First-principles data

YZrZn (Cmcm) by r2SCAN meta-GGA => L* 78, redness (a*) -2, b* -2, CIELAB chroma 3
CsHSe (R3m, #160) by PET-OMat-S (machine-learned potential) (remark: without LO-TO splitting) => top zone-centre optical mode 2298 cm-1
cubic NbSrSe3 (Pm-3m) by TM => atomic volume 26 Å³ per atom
P21/c MoO2(10-1) on P63mc AlN(11-20) by r2SCAN+rVV10 with HSE06 band edges (remark: this method failed a lab check: a barrier's change between two metals on one substrate) => barrier height Φ<sub>Bn</sub> 3.49 eV, barrier height Φ<sub>Bp</sub> 2.16 eV
Ti2O(PO4)2·2H2O (P-1) by r2SCAN + SOC => valence-band spin splitting 0.00 meV, linear-in-k valence-band spin-splitting parameter 0.00 eV Å, spin-orbit-induced spin splitting in the conduction band 0.00 meV, conduction-band spin-splitting coefficient α 0.00 eV Å
YRe<sub>2</sub>SiC (Pnma, #62) by r2SCAN with the coupling to phonons => electronic heat capacity coefficient γ<sub>el</sub> (r2SCAN functional) 5.08 mJ/(mol K²)
Fr<sub>2</sub>CoF<sub>6</sub> (Fm-3m, #225), Cs<sub>Fr</sub> defect, doped with 25% cesium by HSE06 hybrid DFT (remark: doubtful: the run may have ended in a false, metastable or unconverged electronic or spin state) => theoretical maximum gap around the Fermi energy 3.304 eV, theoretical energy of the lowest unoccupied state relative to the highest occupied state 3.304 eV, total spin magnetic moment of the cell 2 μ_B, maximum site-projected spin moment 1.145 μ_B
Sc<sub>2</sub>At<sub>2</sub>Cl (C2/m, #12) by r2SCAN+rVV10 => atomic volume 33 Å³ per atom